DFT results

Task: estimate the MEAM (force field) result for FeCoNi2 [No. 99].
Answer: unit cell volume 44.92 Å³ and number of atoms in the cell 4

Q: What does r2SCAN+rVV10 give for boric oxide [No. 9]?
A: The unit cell volume (40 atoms) is 574.4 Å³ and the volume per atom is 14.36 Å³.

Q: What does SOGGA11 give for tungstic oxide [No. 113]?
A: The unit cell volume is 230.8 Å³, the number of atoms in the cell is 16 and the volume per atom is 14.42 Å³.

Q: What does rigid-ion Morse (force field) give for monoclinic zirconium oxide?
A: The unit cell volume is 141.6 Å³ and the number of atoms in the cell is 12.

Q: What does r2SCAN+U give for Ba3Y2NpO9 [No. 71]?
A: The unit cell volume is 989.4 Å³, the number of atoms in the cell is 60 and the volume per atom is 16.49 Å³.

Task: estimate the r2SCAN meta-GGA result for Mg2RhZn3 [No. 166].
Answer: unit cell volume (hexagonal axes) 281.5 Å³ and number of atoms in the cell 18

Q: What does r2SCAN+rVV10 give for La6O5I6 [Pmm2]?
A: The unit cell volume (Z = 1) is 468.7 Å³.

Task: estimate the PET-MAD-S 1.6 (machine-learned potential) result for thallium tetrafluoroaluminate [No. 15].
Answer: unit cell volume 326.0 Å³, number of formula units Z 4 and volume per atom 13.58 Å³

Q: What does GGA-PBE give for Nb2Ru5SnB2 [No. 127]?
A: The unit cell volume (20 atoms) is 271.8 Å³ and the volume per atom is 13.59 Å³.

Task: estimate the SOGGA result for In4P2AsSb [P3m1].
Answer: unit cell volume 223.4 Å³, number of formula units Z 1 and volume per atom 27.93 Å³

Q: What does r2SCAN+rVV10 give for La16RePd15Sb32 [No. 121]?
A: The unit cell volume (Z = 2) is 3274 Å³.

Task: estimate the r2SCAN meta-GGA result for Ca2LaCu2GaO7 [No. 46].
Answer: unit cell volume (Z = 4) 663.0 Å³ and volume per atom 12.75 Å³

Task: estimate the PET-OMat-S (machine-learned potential) result for V6Mo [P-1].
Answer: unit cell volume (Z = 1) 96.33 Å³

Task: estimate the MACE-MPA-0 (machine-learned potential) result for MgCd2Zn4O7 [No. 160].
Answer: unit cell volume (hexagonal axes, 42 atoms) 570.9 Å³ and volume per atom 13.59 Å³

Task: estimate the PBE+D2 result for boron monophosphide [No. 42].
Answer: unit cell volume 125.1 Å³, number of atoms in the cell 8 and volume per atom 15.64 Å³

Task: estimate the r2SCAN meta-GGA result for K2PtAs2S6 [No. 147].
Answer: unit cell volume 264.4 Å³ and number of atoms in the cell 11

Q: What does PET-OMAD-S (machine-learned potential) give for niobium(IV) selenide [No. 136]?
A: The unit cell volume (Z = 2) is 134.9 Å³.

Task: estimate the r2SCAN meta-GGA result for Ca2Pd2Ga [No. 15].
Answer: unit cell volume (Z = 4) 426.6 Å³ and volume per atom 21.33 Å³

Q: What does MS0 give for hexagonal Pd2Ge?
A: The unit cell volume is 131.8 Å³, the number of formula units Z is 3 and the volume per atom is 14.65 Å³.

Task: estimate the r2SCAN meta-GGA result for Sc5SiTe4 [No. 87].
Answer: unit cell volume (20 atoms) 493.6 Å³ and volume per atom 24.68 Å³

Task: estimate the r2SCAN+rVV10 result for half-Heusler NbIrGe [F-43m].
Answer: unit cell volume (Z = 4) 213.0 Å³

Task: estimate the r2SCAN+rVV10 result for Cd2Sn2SbP3 [C2].
Answer: unit cell volume 436.2 Å³ and number of atoms in the cell 16

Q: What does r2SCAN+rVV10 give for Ni12AlBi3 [No. 123]?
A: The unit cell volume is 204.1 Å³, the number of atoms in the cell is 16 and the volume per atom is 12.75 Å³.

Task: estimate the PET-OMat-S+D3(BJ) (machine-learned potential) result for ZnPS3 [No. 12].
Answer: unit cell volume 389.2 Å³ and number of atoms in the cell 20